Calculated properties

Calculations on a (11-1)-oriented surface of copper scandium oxide Cu2ScO4 (C2/c) (top layer O, then ScO, from the bulk band edges) with r2SCAN yield a conduction band minimum below the vacuum level of 5.06 eV.
With r2SCAN, we obtain for a (111)-oriented surface of half-Heusler ZrRhBi (top layer Bi, then Rh, from the bulk band edges) a conduction band minimum below the vacuum level of 3.52 eV.
Calculations on a (100)-oriented surface of ordered PbSe0.5Te0.5 (Pmmn) (film 4.4 angstroms in thickness) with PBEsol yield a conduction band minimum below the vacuum level of 3.53 eV.
With HSE06, we obtain for a (010)-oriented surface of Ag2Zr(SeO3)2F2 (Cmce) (top layer AgO, then Se, from the bulk band edges) a conduction band minimum below the vacuum level of 2.09 eV.